r2SCAN gives SrGaSi in Pmmm a states at the Fermi level per eV per atom of its element (Sr 4d) of 0.49, a states at the Fermi level per eV per atom of its element (Ga 4s) of 0.025, a states at the Fermi level per eV per atom of its element (Ga 4p) of 0.21 and a states at the Fermi level per eV per atom of its element (Si 3p) of 0.18.

r2SCAN gives Sr2ScPt4Sn3 in P-4m2 a formation energy of -0.94 eV/atom.

r2SCAN gives antimony dissolved at low concentration in cubic Ti2C (remark: it replaces Ti) a heat of solution at saturation of 4.96 eV and a change of volume of 2.3 Å³ per solute atom.

HSE06 gives the (001) Bi4(P2Se6)3 surface in P-1 (Se-terminated, with Se and 3 Se beneath, from the bulk band edges) a surface electron affinity of 4.07 eV.

r²SCAN+U gives Fe2OF3 in Imma an other spins edge below the valence band top of 1.27 eV and an other spins edge above the conduction band bottom of 2.56 eV.

r²SCAN+rVV10 shifted to the HSE06 gap gives sulvanite Cu3NbTe4 a direct absorption at 589 nm of 1.5 per μm and an efficiency of an ideal solar cell 0.5 μm thick by direct absorption of 14.3 %.

r2SCAN gives FeCo2Pt6 in C2/m a formation energy of -0.18 eV/atom.

r²SCAN+rVV10 gives P63mc CdSe(11-20) on R-3 SbI3(10-11) a work of separation of 0.204 J/m², a shortest distance across of 2.99 Å and an interface dipole of 0.0472 eV.

r²SCAN with HSE06 band edges gives the selenium vacancy (V_Se) in YCuOSe in P4/nmm (in the growth limit that most favours this defect) a formation energy with Fermi level in mid gap of 2.18 eV.

r²SCAN+rVV10 predicts that KMnVTe3 in P2_1/m has an electrons per atom (filled shells, Te 5s) of 1.8, a band centre from the valence band top (filled shells, Te 5s) of -11.10 eV, an electrons per atom (filled shells, Te 5p) of 4.8 and a band centre from the valence band top (filled shells, Te 5p) of -2.66 eV.

r2SCAN predicts that V2MoB4 in Immm has a volume of 8.8 Å³/atom.

HSE06 gives C10H12N2O10Zn2 in P21/c a calculated band gap of 4.45 eV.

r²SCAN+rVV10 predicts that melt-quenched amorphous HfO2-Y2O3 (molar ratio 93.6:6.4) (remark: a learned potential made the glass) has a mean Born charge (Hf) of 4.94 e, a mean Born charge (O) of -2.48 e and a mean Born charge (Y) of 3.95 e.

r²SCAN+rVV10 gives the (100) Sr5In2P6 surface in Pbam (Sr-terminated, with P and P beneath, from the bulk band edges) a surface ionization energy of 3.72 eV.

r²SCAN+rVV10 gives the cubic iron (100)/tetragonal molybdenum disilicide (001) interface a work of separation of 4.17 J/m², a shortest distance across of 2.22 Å and a contact potential of -0.77 eV.

GLLB-SC predicts that HfZr2S5Te in P1 (remark: doubtful) has a mean electron effective mass of 0.66 m_e.

r²SCAN+SOC predicts that Tl2ZrBr5F in I4mm has a valence spin splitting of 0.00 meV, a valence spin splitting coefficient α of 0.06 eV Å and a conduction spin splitting of 0.00 meV.

r²SCAN+SOC gives free holes in LiPrGe in P-62m (remark: The undoped crystal's own electrons and holes change the coefficient by 10 μV/K or more up to 10²⁰ per cm³ at 300 K, up to 10²⁰ at 600 K and up to 10²¹ at 900 K, and the second set's often at heavier doping and lower temperature too. Those values, of which some even have their sign reversed, hang on the overlap, and on giving electrons and holes the same relaxation time. r2SCAN can close a real gap. In the DFT code and without spin-orbit coupling, HSE06 gives these bands no gap) a highest power factor over relaxation time (300 K) of 14 ×10¹⁰ W/(m K² s), a highest power factor over relaxation time (600 K) of 35 ×10¹⁰ W/(m K² s) and a highest power factor over relaxation time (900 K) of 47 ×10¹⁰ W/(m K² s).

r2SCAN gives MoIr2 in Pnma a volume of 14.5 Å³/atom.

r²SCAN+rVV10 predicts that melt-quenched amorphous Ta2O5-BaO-TiO2-WO3 (molar ratio 35.1:25.7:23:16.2) (remark: a learned potential made the glass; this method failed its lab check; its conductivities tend to be low) has a Allen-Feldman thermal conductivity at 300 K of 0.574 W/(m K) and a thermal diffusivity at 300 K of 0.276 mm²/s.

PBEsol+DMFT predicts that tungsten incorporated on the niobium sublattice (W_Nb) in Cr2TaNbC4 in R-3m (1 out of 4) has a largest lasting moment of a d shell in the paramagnet of 1.239 μB and a largest instantaneous moment of a d shell of 2.204 μB.

r²SCAN shifted to the HSE06 gap gives KPd2(PO4)3 in R-3 a refractive index at 589 nm (across c) of 2.53 and a refractive index at 589 nm (along c) of 2.56.

PBEsol+SOC predicts that the (110) surface of DyCd in Pm-3m (5.3 Å film) has a density of states within about 0.2 eV of the Fermi level of 4.417 states/eV per atom, a largest spin moment on one atom of 4.383 μB and a largest orbital moment on one atom, in size of 2.939 μB.

r2SCAN gives CePtH in Cmcm a states at the Fermi level per eV per atom of its element (Ce 5d) of 0.34, a states at the Fermi level per eV per atom of its element (Ce 4f) of 1.52, a states at the Fermi level per eV per atom of its element (Pt 5d) of 0.14 and a states at the Fermi level per eV per atom of its element (H 1s) of 0.020.

r2SCAN gives bixbyite In2O3 (+3% biaxial (111) strain at constant perpendicular cell length) a static dielectric constant of 12.2.

r2SCAN gives Co2MnSe4 in Fd-3m a field gradient's asymmetry (Se) of 0.00.

r2SCAN predicts that Y7Fe2Te2 in Imm2 has an electrons per atom (filled shells, Te 5p) of 4.5 and a band centre from the Fermi level (filled shells, Te 5p) of -4.04 eV.

r2SCAN gives Cu2ZnF8 in P2_1/c a bulk modulus of 45 GPa.

r²SCAN+SOC predicts that NaCr3O8 in C2/m has a magnetic anisotropy constant of 0.046 MJ/m³ and a magnetic anisotropy energy of 0.045 meV per magnetic atom.

HSE06+D3(BJ) gives Zr3Se2 in I4/mmm (at a pressure of 4.5 GPa) a density of states within about 0.2 eV of the Fermi level of 0.307 states/eV per atom.

r2SCAN predicts that Zn2Ga9Al in P4/mmm has an absorption of a small sphere in water (400 to 700 nm) of 2.5 μm²/μm³ and an absorption of a small sphere in water (700 to 1350 nm) of 0.56 μm²/μm³.

r²SCAN+SOC predicts that BaPd2Se4 in P2_1/m (remark: The undoped crystal's own electrons and holes change the coefficient by 10 μV/K or more up to 10¹⁸ per cm³ at 600 K and up to 10¹⁹ at 900 K, and the second set's often at heavier doping and lower temperature too. Those values, of which some even have their sign reversed, hang on the gap, and on giving electrons and holes the same relaxation time. r2SCAN usually makes a gap too narrow. HSE06 gives these bands a gap of 1.09 eV) has a undoped Seebeck coefficient with scattering by density of states (600 K) of -556 μV/K and a undoped Seebeck coefficient with scattering by density of states (900 K) of -400 μV/K.